At the DFT-r2SCAN level, Ti₅Co₆Ni [Immm, orthorhombic] shows a states at the Fermi level per eV per atom of its element (Ti 3d) of 0.54, a states at the Fermi level per eV per atom of its element (Co 3d) of 0.29 and a states at the Fermi level per eV per atom of its element (Ni 3d) of 0.90.